Calculated properties

We ran r²SCAN+rVV10 with HSE06 band edges on rock-salt NiO(100) deposited on tetragonal BaZrN$_2$(001) and found that its valence band offset E$_v$(NiO) − E$_v$(BaZrN$_2$) is -0.888 eV and its conduction band offset E$_c$(NiO) − E$_c$(BaZrN$_2$) is 1.76 eV.